Simulation summary

r2SCAN gives the N-Cu pair (N<sub>O</sub>–Cu<sub>i</sub>) in alpha-quartz silica in P3<sub>2</sub>21 (remark: the host may rearrange around N_O–Cu_i(-2)) a (0/2-) transition level above the valence band of 5.89 eV.
r2SCAN gives Bi2Nb3O6 in P-62m a V/N of 15 Å^3/atom.
r²SCAN+rVV10 gives HgO in P3221 (remark: without LO-TO splitting) a maximum zone-center phonon frequency (no LO-TO splitting) of 586 cm-1.
r2SCAN predicts that a randomly substituted solid solution of Y<sub>0.5</sub>Sr<sub>0.5</sub>B<sub>6</sub> in Pm-3m has an average first-neighbour Y–B interatomic distance of 3.03 angstrom and an average first-neighbour Sr–B interatomic distance of 3.05 angstrom.
r2SCAN predicts that F6 K2 Na1 Ru1 in P2<sub>1</sub>/c has a max. phonon frequency of 582 cm-1, a highest long-wavelength LO phonon frequency ω<sub>LO</sub> of 582 cm-1, a mean vibrational frequency of 233 cm-1, a Θ<sub>D</sub> from the first moment of the phonon DOS of 447 K, a largest phonon band gap of 177 cm-1 and a vibrational zero-point energy of 43.4 meV/atom.
r²SCAN+rVV10 gives Bi1 P1 Sr2 Zn1 in P2<sub>1</sub>/m an average on-site IFC (Sr) of 64 N/m, an average on-site IFC (Zn) of 95 N/m, an average on-site IFC (Bi) of 76 N/m and an average on-site IFC (P) of 122 N/m.
r2SCAN gives Mo8 Ta1 W2 in C2/m a Ta 5d PDOS at E<sub>F</sub> (states/eV/Ta atom) of 0.31, a W 5d PDOS at E<sub>F</sub> (states/eV/W atom) of 0.33 and a Mo 4d PDOS at E<sub>F</sub> (states/eV/Mo atom) of 0.40.
r2SCAN predicts that the (10-10) surface of V4GeC2As in P-6m2 (ending in As (out of V2As) over 2 V (out of V2Ge) and 2 C) has a work function φ of 4.6 eV.